[band alignment in G0W0 (on r²SCAN's bands)] (110) Mg2CdS3 surface (Cmc21): ionisation energy of the most stable surface (G₀W₀) = 7.98 eV, surface EA (G0W0) = 3.52 eV
[band alignment in G0W0 (on r²SCAN's bands)] (11-22) LaZrSbO6 surface (P312) (remark: about 0.5 eV more on a face of like energy): ionisation energy of the most stable surface (G₀W₀) = 8.15 eV, surface EA (G0W0) = 2.38 eV
[band alignment in G0W0 (on r²SCAN's bands)] (110) ordered CdTe0.25S0.75 surface (P-43m): ionisation energy of the most stable surface (G₀W₀) = 6.84 eV, surface EA (G0W0) = 4.96 eV
[band alignment in G0W0 (on r²SCAN's bands)] Bi2Se2S (Pnma), (100) surface: ionisation energy of the most stable surface (G₀W₀) = 6.07 eV, surface EA (G0W0) = 4.51 eV